monoclinic cobalt manganese oxide (CoMnO4) [C2/c, No. 15]
functional: r2SCAN+U
distance between the nearest cobalt and oxygen atoms: 1.85 Å
distance between the nearest manganese and oxygen atoms: 1.90 Å

Ta2Nb5W [I4/mmm]
functional: r²SCAN
shortest Nb–Nb bond length: 2.82 Å
distance between the nearest niobium and tungsten atoms: 2.82 Å
distance between the nearest tantalum and niobium atoms: 2.86 Å

tetragonal zirconium silicide (Zr2Si) [I4/mmm, No. 139]
functional: r²SCAN
distance between the nearest zirconium and silicon atoms: 2.77 Å
shortest Zr–Zr bond length: 2.77 Å

tetragonal chromium americium oxide (CrAm2O4) [I4/mmm, No. 139]
functional: r2SCAN+U
distance between the nearest chromium and oxygen atoms: 1.93 Å
distance between the nearest americium and oxygen atoms: 2.32 Å

orthorhombic YPd7Cu5 intermetallic [Imm2, No. 44]
functional: r²SCAN
shortest Cu–Cu bond length: 2.47 Å
distance between the nearest palladium and copper atoms: 2.53 Å
distance between the nearest yttrium and palladium atoms: 2.98 Å

La4RhPSe2 [P2/m]
functional: r2SCAN+rVV10
distance between the nearest lanthanum and rhodium atoms: 2.86 Å
distance between the nearest lanthanum and phosphorus atoms: 2.95 Å
distance between the nearest lanthanum and selenium atoms: 3.07 Å

MgPd3Sb2 [C2/m]
functional: r²SCAN
distance between the nearest palladium and antimony atoms: 2.60 Å
distance between the nearest magnesium and palladium atoms: 2.62 Å

LaPdAuSn [P63mc]
functional: r²SCAN
distance between the nearest palladium and tin atoms: 2.80 Å
distance between the nearest gold and tin atoms: 2.89 Å
distance between the nearest lanthanum and gold atoms: 3.14 Å

monoclinic NaNO [P2_1/c, No. 14]
functional: r²SCAN
shortest N–N bond length: 1.27 Å
distance between the nearest nitrogen and oxygen atoms: 1.34 Å
distance between the nearest sodium and oxygen atoms: 2.34 Å

triclinic Al2Si4O10(O2) [P-1, No. 2]
functional: r2SCAN+rVV10
shortest O–O bond length: 1.57 Å
distance between the nearest silicon and oxygen atoms: 1.61 Å
distance between the nearest aluminum and oxygen atoms: 1.84 Å

tetragonal titanium silicide (Ti2Si) [I4/mcm, No. 140]
functional: r²SCAN
shortest Si–Si bond length: 2.46 Å
distance between the nearest titanium and silicon atoms: 2.63 Å

hexagonal tin selenide (SnSe) [P6_3/mmc, No. 194]
functional: r2SCAN+rVV10
distance between the nearest tin and selenium atoms: 3.01 Å

HfNiPdIn [F-43m]
functional: r²SCAN
distance between the nearest hafnium and nickel atoms: 2.77 Å
distance between the nearest palladium and indium atoms: 2.77 Å

tetragonal CaAg4Al8 intermetallic [I4/mmm, No. 139]
functional: r²SCAN
shortest Al–Al bond length: 2.67 Å
distance between the nearest silver and aluminum atoms: 2.68 Å
distance between the nearest calcium and aluminum atoms: 3.24 Å

monoclinic potassium copper scandium fluoride (KCuScF6) [C2, No. 5]
functional: r²SCAN
distance between the nearest copper and fluorine atoms: 1.92 Å
distance between the nearest scandium and fluorine atoms: 1.96 Å
distance between the nearest potassium and fluorine atoms: 2.64 Å

NiGa2O4 [P4122]
functional: r2SCAN+U
distance between the nearest gallium and oxygen atoms: 1.86 Å
distance between the nearest nickel and oxygen atoms: 2.04 Å

monoclinic Tl2CmP2S7 [C2/m, No. 12]
functional: r2SCAN+rVV10
distance between the nearest phosphorus and sulfur atoms: 2.00 Å
Cm–S nearest-neighbor distance: 2.82 Å
distance between the nearest thallium and sulfur atoms: 3.13 Å

NiCu2Zn9 [P-1]
functional: r²SCAN
shortest Zn–Zn bond length: 2.56 Å
distance between the nearest copper and zinc atoms: 2.59 Å
distance between the nearest nickel and zinc atoms: 2.60 Å

tetragonal HfPd4Au3 intermetallic [I4/mmm, No. 139]
functional: r²SCAN
distance between the nearest hafnium and palladium atoms: 2.79 Å
distance between the nearest palladium and gold atoms: 2.79 Å

tetragonal CrAl4 intermetallic [I4/m, No. 87]
functional: r²SCAN
shortest Al–Al bond length: 2.70 Å
distance between the nearest chromium and aluminum atoms: 2.74 Å

cubic Ba3Pd4Ga4 intermetallic [I-43m, No. 217]
functional: r²SCAN
distance between the nearest palladium and gallium atoms: 2.52 Å
distance between the nearest barium and gallium atoms: 3.30 Å

KBaSbO4 [I4mm]
functional: r²SCAN
distance between the nearest antimony and oxygen atoms: 1.92 Å
distance between the nearest barium and oxygen atoms: 2.61 Å
distance between the nearest potassium and oxygen atoms: 2.74 Å

monoclinic ordered NpBr0.5Cl2.5 [Pm, No. 6]
functional: r2SCAN+U
distance between the nearest neptunium and chlorine atoms: 2.90 Å
distance between the nearest neptunium and bromine atoms: 3.05 Å

cubic cesium thallium manganese bromide (Cs4TlMn3Br12) [Im-3m, No. 229]
functional: r2SCAN+U+rVV10
distance between the nearest manganese and bromine atoms: 2.57 Å
distance between the nearest thallium and bromine atoms: 2.90 Å
distance between the nearest cesium and bromine atoms: 3.87 Å

tetragonal calcium uranium fluoride (Ca2UF8) [I4/mmm, No. 139]
functional: r2SCAN+U
distance between the nearest uranium and fluorine atoms: 2.29 Å
distance between the nearest calcium and fluorine atoms: 2.36 Å

monoclinic K2Cd2SeS2 [C2/m, No. 12]
functional: r2SCAN+rVV10
distance between the nearest cadmium and sulfur atoms: 2.57 Å
distance between the nearest cadmium and selenium atoms: 2.57 Å
distance between the nearest potassium and selenium atoms: 3.21 Å

orthorhombic lead cadmium sulfide (Pb2CdS3) [Imm2, No. 44]
functional: r2SCAN+rVV10
distance between the nearest cadmium and sulfur atoms: 2.60 Å
distance between the nearest lead and sulfur atoms: 2.77 Å

tetragonal lanthanum gallium selenide (La5GaSe8) [I-4, No. 82]
functional: r2SCAN+rVV10
distance between the nearest lanthanum and selenium atoms: 3.01 Å
distance between the nearest gallium and selenium atoms: 3.09 Å

triclinic C13H9N3O4Se [P-1, No. 2]
functional: r2SCAN+rVV10
distance between the nearest nitrogen and selenium atoms: 1.78 Å

tetragonal Hf3FeRh2 intermetallic [P4/mmm, No. 123]
functional: r²SCAN
distance between the nearest hafnium and iron atoms: 2.75 Å
distance between the nearest hafnium and rhodium atoms: 2.78 Å

monoclinic ZrPN3 [C2/c, No. 15]
functional: r²SCAN
distance between the nearest phosphorus and nitrogen atoms: 1.59 Å
distance between the nearest zirconium and nitrogen atoms: 2.06 Å

triclinic cesium bismuth sulfide (CsBi2S4) [P-1, No. 2]
functional: r2SCAN+rVV10
shortest S–S bond length: 2.09 Å
distance between the nearest bismuth and sulfur atoms: 2.57 Å
distance between the nearest cesium and sulfur atoms: 3.44 Å